According to PET-OMat-S (machine-learned potential), SnGe₃Si₂N₈ (Imm2, No. 44) has a volume of the conventional unit cell of 284.5 Å³ and a number of atoms in the cell of 28.

At the MACE-MPA-0 (machine-learned potential) level, TiIr₂ (Cmmm, No. 65) shows a unit cell volume of 177.1 Å³, a number of formula units Z of 4 and a volume per atom of 14.76 Å³.